Computed values

crystal & space group & functional & result \\
\hline
GeZr2TiO8 & Cmm2 & HSE06 & unit-cell volume (Z = 2) 269.6 Å³; volume per atom 11.23 Å³ \\
Zn$_{2}$NiCo & P4/mmm & r²SCAN+rVV10 & unit-cell volume 45.22 Å³; number of atoms in the cell 4 \\
SrAuSn3 & I4mm & r²SCAN & unit-cell volume 277.9 Å³; number of atoms in the cell 10; volume per atom 27.79 Å³ \\
HfTa$_{2}$Sr$_{3}$O$_{9}$ & P-3m1 & rev-vdW-DF2 & unit-cell volume 201.8 Å³; number of formula units Z 1; volume per atom 13.45 Å³ \\
SnCuF$_{6}$ & R-3 & PET-OMat-S (machine-learned potential) & unit-cell volume (hexagonal axes) 336.1 Å³; number of formula units Z 3 \\
NbTiSiGe & Cmm2 & PET-OMAD-S (machine-learned potential) & unit-cell volume 124.2 Å³; number of atoms in the cell 8; volume per atom 15.53 Å³ \\
Tl3PS4 & Pnma & r²SCAN & unit-cell volume (Z = 4) 889.0 Å³ \\
CuLiGeSe$_{3}$ & P1 & HSE06 & unit-cell volume (Z = 2) 270.4 Å³ \\
ZrHfSr$_{2}$Sb$_{4}$ & P2/m & r²SCAN & unit-cell volume (8 atoms) 242.3 Å³ \\
V$_{2}$NbTaO$_{10}$ & Pm & PBEsol & unit-cell volume 180.8 Å³; number of formula units Z 1 \\
WVKO$_{6}$ & Cc & PBEsol & unit-cell volume 526.3 Å³; number of formula units Z 4; volume per atom 14.62 Å³ \\
GaCr$_{2}$C & R3m & PET-OMat-S (machine-learned potential) & unit-cell volume (hexagonal axes) 133.8 Å³; number of atoms in the cell 12 \\